DFT results

When NaGe<sub>2</sub>N<sub>3</sub> (space group Cmc2<sub>1</sub>, No. 36) is calculated with Slack's formula on r²SCAN's elastic constants, the κ<sub>L</sub> (Slack, 300 K) is 14.8 W/(m·K). We ran Slack's formula on r²SCAN's elastic constants on ordered Ga<sub>0.2</sub>Al<sub>0.8</sub>As (space group P3m1, No. 156) and found that its κ<sub>L</sub> (Slack, 300 K) is 9.3 W/(m·K). We ran Slack's formula on r²SCAN's elastic constants on YGe<sub>2</sub>Si<sub>6</sub>O (space group R-3m, No. 166) and found that its κ<sub>L</sub> (Slack, 300 K) is 13.1 W/(m·K).